Ca2O(SO4) (space group C2/m) by r2SCAN => formation energy relative to the convex hull 99 meV atom⁻¹, crystal binding energy relative to isolated atoms 5.16 eV atom⁻¹, theoretical density 2.93 g/cm3